Calculated properties

InMg₄AgLa (P4/mmm) was studied in PBEsol+D3(BJ) (remark: doubtful: the cell and its end members may not have kept one structure), where its E_mix (ref. LaAgIn₅ and LaAgMg₅, both P4/mmm) equals -112.8 meV per atom.